r2SCAN predicts that SrVO3F [Pnma] has a formation energy from the elements of -3.18 eV/atom.

r2SCAN with HSE06 band edges gives Hf3Sr on amorphous ZrO2 (remark: a learned potential made the glass; doubtful) a barrier height ΦBp of 4.33 eV.

r2SCAN+rVV10 gives GeSe on SnSe2 (remark: unreliable, as it has next to no gap) a binding energy per unit area of 18.55 meV Å⁻², an interlayer distance of 3.303 Å and an interface dipole Δ of -0.503 eV.

r2SCAN gives Ca3AlN3 [Cmce] a hole effective mass along the c axis of 0.79 m₀, a hole effective mass along b of 2.6 m₀ and a hole effective mass along the a axis of 11 m₀.